Computed values

1. KSr2PuO5 (Immm): r²SCAN+U cell volume (18 atoms) 317.0 Å³
2. Sb2AsPO8 (C2): DFT (PBE) conventional cell volume 392.7 Å³, number of formula units Z 2, volume per atom 16.36 Å³
3. RbInGe2Te6 (P1): r²SCAN+rVV10 conventional cell volume 360.3 Å³, number of formula units Z 1
4. NbSnS2Se2 (P2/m): DFT-LDA unit cell volume 132.9 Å³, number of formula units Z 1